Computed values

According to PET-OMAD, anharmonic (SCPH) (on a structure that the potential relaxed and DFT didn't), Na5LiBi2 (Pmm2) (temperature: 300) has a lowest static frequency in the superlattice at 300 K by SCPH in a learned potential of -42 cm⁻¹, a static frequency of the softest mode that doubles the cell at 300 K by SCPH in a learned potential of -42 cm⁻¹, a static frequency of the lowest optical mode at Γ, if it's polar, at 300 K by SCPH in a learned potential of 48 cm⁻¹ and an anharmonicity σ at 300 K by SCPH in a learned potential of 0.45.
According to PET-OMAD, anharmonic (SCPH) (on a structure that the potential relaxed and DFT didn't), CsN$_{3}$ (caesium azide) (I4/mcm) (temperature: 300) has a lowest static frequency in the superlattice at 300 K by SCPH in a learned potential of 23 cm⁻¹, a static frequency of the softest mode that doubles the cell at 300 K by SCPH in a learned potential of 27 cm⁻¹, an anharmonicity σ at 300 K by SCPH in a learned potential of 0.32, a vibrational free energy at 300 K by SCPH in a learned potential of 27.2 meV per atom and a temperature from which it is stable by SCPH in a learned potential of 0.0 K.